Simulation summary

At the r²SCAN level, Cu4Co3IrTe8 (space group R-3m) shows a unit cell volume (hexagonal axes) of 1174 Å³ and a number of formula units Z of 3. According to GGA-PBEsol, PtNiCu2 (space group I4/mmm) has a unit cell volume of 96.69 Å³ and a number of atoms in the cell of 8. According to PET-MAD-S 1.6 (machine-learned potential), tetragonal Cd2ISb (space group I-42d, no. 122) has a unit cell volume of 606.6 Å³, a number of atoms in the cell of 16 and a volume per atom of 37.92 Å³. According to r²SCAN, cubic Rh4SrY (space group F-43m, no. 216) has a unit cell volume of 436.6 Å³ and a number of atoms in the cell of 24. At the r²SCAN+rVV10 level, orthorhombic As3In4P (space group Pmm2, no. 25) shows a unit cell volume of 219.4 Å³, a number of formula units Z of 1 and a volume per atom of 27.43 Å³. According to GGA-PBEsol, cubic BiIrTi (space group F-43m, no. 216) has a unit cell volume of 242.4 Å³, a number of formula units Z of 4 and a volume per atom of 20.20 Å³. According to r²SCAN+D4, ZnSCl (space group P21/m) has a unit cell volume of 112.7 Å³, a number of formula units Z of 2 and a volume per atom of 18.78 Å³. According to r²SCAN+U, double perovskite MnMoO6Sr2 (space group P2_1/c, no. 14) has a unit cell volume of 257.0 Å³ and a number of formula units Z of 2.